[r2SCAN] ZrIrPdZn (space group F4̄3m): imaginary part of the interband dielectric function at 0.5 eV = 41, imaginary part of the interband dielectric function at 0.75 eV = 55, imaginary part of the interband dielectric function at 1 eV = 42, imaginary part of the interband dielectric function at 1.25 eV = 22, imaginary part of the interband dielectric function at 1.5 eV = 14, imaginary part of the interband dielectric function at 2 eV = 12
[r2SCAN] SrEr₂S₄ (space group Pnma), calculated at 300 K: median vg (heat carriers, lowest-κ direction) = 1.6 km s⁻¹, median lifetime of the phonons responsible for heat conduction along the hardest heat-flow direction = 18 ps